DFT results

With r2SCAN+rVV10, we obtain for CsNaHgTe2 in I-4m2 an energy above the ground-state hull of 0.0 meV per atom, a cohesive energy per atom of 2.41 eV/atom, a density ρ of 5.76 g/cc and an E_form (SOC) of -0.878 eV/atom.
With r2SCAN+rVV10, we obtain for Tl3Y3HfS8 in R-3m an energy above the ground-state hull of 8 meV per atom, a cohesive energy per atom of 5.17 eV/atom, a density ρ of 5.48 g/cc and an E_form (SOC) of -1.710 eV/atom.
Calculations on Li2CoCl4 in P2/m with r2SCAN+U yield an energy above the ground-state hull of 0.0 meV per atom and a density ρ of 2.67 g/cc.
Calculations on barium chloroiodide in Pnma with r2SCAN+rVV10 yield an energy above the ground-state hull of 0.0 meV per atom, a cohesive energy per atom of 4.28 eV/atom, a density ρ of 4.84 g/cc and an E_form (SOC) of -2.608 eV/atom. In the lab, BaICl (Pnma) shows a density of 4.6 g/cm³ (Eu-doped).
With r2SCAN meta-GGA, we obtain for RbY(SeO3)Cl2 in P-1 an energy above the ground-state hull of 0.0 meV per atom, a cohesive energy per atom of 4.54 eV/atom and a density ρ of 3.19 g/cc.
Calculations on C-type iron(III) metaphosphate with r2SCAN+U yield an energy above the ground-state hull of 0.0 meV per atom and a density ρ of 3.05 g/cc. In the lab, FeP3O9 (amorphous) shows a density of 2.8 g/cm³ (melt-quenched glass).
Calculations on KCu2NbSe4 in Ama2 with r2SCAN+rVV10 yield an energy above the ground-state hull of 0.0 meV per atom, a cohesive energy per atom of 4.18 eV/atom and a density ρ of 4.72 g/cc.
Calculations on Rb2HoBiSe4 in P2/m with r2SCAN+rVV10 (remark: 4f levels left out) yield an energy above the ground-state hull of 1 meV per atom, a density ρ of 5.82 g/cc and an E_form (SOC) of -1.441 eV/atom.
With r2SCAN+rVV10, we obtain for CsAg2Br2Cl in Cmcm an energy above the ground-state hull of 36 meV per atom, a cohesive energy per atom of 2.93 eV/atom and a density ρ of 4.81 g/cc.
With r2SCAN+U, we obtain for BaFe4InO7 in P21 an energy above the ground-state hull of 41 meV per atom and a density ρ of 5.59 g/cc.
With r2SCAN meta-GGA, we obtain for Ba4YIr3O12 in C2/m an energy above the ground-state hull of 0.0 meV per atom, a cohesive energy per atom of 5.62 eV/atom, a density ρ of 7.98 g/cc and an E_form (SOC) of -2.252 eV/atom.
With r2SCAN meta-GGA, we obtain for Ba2RuOF6 in Cc an energy above the ground-state hull of 6 meV per atom, a cohesive energy per atom of 5.07 eV/atom and a density ρ of 5.41 g/cc.
Calculations on MgVF6 in P-1 with r2SCAN+U yield an energy above the ground-state hull of 0.0 meV per atom and a density ρ of 3.15 g/cc.
With r2SCAN+rVV10, we obtain for C14H12INTe in P-1 an energy above the ground-state hull of 196 meV per atom, a cohesive energy per atom of 4.99 eV/atom, a density ρ of 2.21 g/cc and an E_form (SOC) of 0.005 eV/atom.
With r2SCAN+rVV10, we obtain for Cs3Ag2I2Br3 in I4/mmm an energy above the ground-state hull of 68 meV per atom, a cohesive energy per atom of 2.88 eV/atom, a density ρ of 4.33 g/cc and an E_form (SOC) of -1.268 eV/atom.
With r2SCAN+rVV10, we obtain for K2PdBr5 in I4mm an energy above the ground-state hull of 66 meV per atom, a cohesive energy per atom of 2.85 eV/atom and a density ρ of 3.77 g/cc.
Calculations on maricite NaNiPO4 in Pnma with r2SCAN+U yield an energy above the ground-state hull of 0.0 meV per atom and a density ρ of 3.99 g/cc.
With r2SCAN+rVV10, we obtain for EuGa2I6 in R3 an energy above the ground-state hull of 0.0 meV per atom, a cohesive energy per atom of 2.88 eV/atom, a density ρ of 4.75 g/cc and an E_form (SOC) of -0.955 eV/atom.
With r2SCAN+rVV10, we obtain for Mg2BiBr in Cmcm an energy above the ground-state hull of 69 meV per atom, a cohesive energy per atom of 2.68 eV/atom, a density ρ of 4.43 g/cc and an E_form (SOC) of -0.747 eV/atom.
Calculations on Cs2LiVF6 in C2/m with r2SCAN+U yield an energy above the ground-state hull of 14 meV per atom and a density ρ of 4.22 g/cc.
Calculations on CaIrAsO6 in P-31c with r2SCAN meta-GGA yield an energy above the ground-state hull of 50 meV per atom, a cohesive energy per atom of 4.90 eV/atom, a density ρ of 6.08 g/cc and an E_form (SOC) of -1.667 eV/atom.
Calculations on C5H4ClNO3S in P21/c with r2SCAN+rVV10 yield an energy above the ground-state hull of 272 meV per atom, a cohesive energy per atom of 4.80 eV/atom and a density ρ of 2.02 g/cc.
With r2SCAN+rVV10, we obtain for C9H9Br3N2O3 in P-1 an energy above the ground-state hull of 284 meV per atom, a cohesive energy per atom of 4.61 eV/atom and a density ρ of 2.36 g/cc.
With r2SCAN+U, we obtain for LiCeI3 in P21/m an energy above the ground-state hull of 15 meV per atom and a density ρ of 4.54 g/cc.